C15 CuBe$_{2}$; r2SCAN; temperature coefficient of resistivity at 300 K: 0.48 % per K; volume resistivity at 77 K: 0.31 micro-ohm cm; 8 nm wire resistivity at 300 K along the best of three axes: 23 micro-ohm cm; current-weighted MFP at 300 K: 30 nm; Drude relaxation time at 300 K: 30 fs; carrier thermal conductivity at 300 K according to the Wiedemann–Franz law: 150 W m⁻¹ K⁻¹
ditantalum nitride (P-31m, trigonal); r2SCAN; temperature coefficient of resistivity at 300 K: 0.37 % per K; volume resistivity at 77 K: 4.9 micro-ohm cm; 8 nm wire resistivity at 300 K along the best of three axes: 28 micro-ohm cm; current-weighted MFP at 300 K: 6.1 nm; Drude relaxation time at 300 K: 10 fs; carrier thermal conductivity at 300 K according to the Wiedemann–Franz law: 25 W m⁻¹ K⁻¹